Calculated properties

formula; space group; system; functional; mean density of states in a window of roughly ±0.2 eV centred on EF [states/eV per atom]
W3GaAl3Ge2(001) surface; C2; 13.3 Å thick film; optPBE-vdW; 0.460
Au2HgGeTe4; I-42m; -; r2SCAN; 0.110
Pt4Au(100) surface; I4/m; 9.4 Å thick film; r2SCAN+SOC; 1.367
La6Co2N(110) surface; C2/m; 14.9 Å thick film; r2SCAN+rVV10+SOC; 0.915
NbMoAgAl5; Pmm2; -; optB88-vdW; 0.350
InSn3Bi(010) surface; P21/m; 6.0 Å thick film; MS-PBEl; 0.433